Calculated properties

When Zn5SeTe4 (I-4m2) is calculated with LDA (remark: doubtful: it includes the strain energy of another functional's geometry), the heat of formation is -0.4 eV atom⁻¹.

We ran r2SCAN on Mn2NiCuN (No. 123) and found that its heat of formation is -0.3 eV atom⁻¹.